Crystal & Space group & Method & Formation enthalpy [eV/atom] \\
\hline
aluminum boride AlB$_8$ & P-1 & r2SCAN & -0.03 \\
BaYbCdSbP & Cmc21 & r2SCAN+rVV10 & -1.08 \\